Calculated properties

crystal & symmetry & method & computed least direct gap [eV] \\
\hline
MgMnSe$_{2}$ & #33 & HSE06 & 3.53 \\